{"compound": "FeIn2Al2O6N", "space_group": "P63mc", "method": "r2SCAN+U", "net magnetic moment [μB per formula unit]": 0.00}
{"compound": "Cu5Au4 intermetallic", "space_group": "I4/mmm", "method": "r2SCAN", "total spin moment per formula unit [μB]": 0.00}
{"compound": "strontium silver fluoride (SrAg7F12)", "space_group": "Cm", "method": "r2SCAN", "total magnetic moment [μB per formula unit]": 0.00}
{"compound": "vanadium gallium carbide (V8GaC4)", "space_group": "P63/mmc", "method": "r2SCAN", "total spin moment [μB per formula unit]": 0.00}
{"compound": "TbPd5Sn", "space_group": "P4/mmm", "method": "r2SCAN", "remark": "4f moments left out", "net magnetic moment per formula unit [μB]": 0.00}
{"compound": "NaCuCl2", "space_group": "I-42d", "method": "PBE", "net magnetic moment [μB per formula unit]": 0.00}
{"compound": "Cs3CuBr2F3", "space_group": "P-1", "method": "r2SCAN", "remark": "the magnetic order is undecided", "net magnetic moment [μB/formula unit]": 1.00}
{"compound": "CaNi2Al8 intermetallic", "space_group": "Pbam", "method": "r2SCAN", "net magnetic moment per formula unit [μB]": 0.00}
{"compound": "As2CuO4", "space_group": "P4/ncc", "method": "r2SCAN+D3(BJ)-ATM", "remark": "not the ground state", "magnetic moment [μB/formula unit]": 1.00}
{"compound": "Fe2Co3Pt3 intermetallic", "space_group": "P-4m2", "method": "PBE", "remark": "another spin order may be lower", "net magnetic moment [μB per formula unit]": 12.16}
{"compound": "ScSbS3", "space_group": "C2/m", "method": "r2SCAN+rVV10", "net magnetic moment [μB per formula unit]": 0.00}
{"compound": "rock-salt lanthanum phosphide", "space_group": "Fm-3m", "method": "r2SCAN+rVV10", "net moment [μB/formula unit]": 0.00}
{"compound": "FeS", "space_group": "Fm-3m", "method": "PBEsol", "remark": "not the ground state", "total magnetic moment [μB per formula unit]": 2.62}
{"compound": "potassium tantalum telluride (KTa50Te10)", "space_group": "I4/m", "method": "r2SCAN", "total magnetic moment per formula unit [μB]": 0.00}
{"compound": "Ca4As2O", "space_group": "Pnma", "method": "r2SCAN+rVV10", "net moment [μB per formula unit]": 0.00}
{"compound": "PbTi3O7", "space_group": "P21/m", "method": "r2SCAN", "net moment per formula unit [μB]": 0.00}